{"compound": "thallium indium sulfide (TlInS2)", "space_group": "No. 15", "method": "r2SCAN+rVV10", "calculated band gap E_g [eV]": 1.78, "experiment": "band gap 2.2 eV (indirect)"}
{"compound": "Ag2Zn2Cl7", "space_group": "No. 12", "method": "hybrid DFT (HSE06)", "calculated band gap E_g [eV]": 0.55}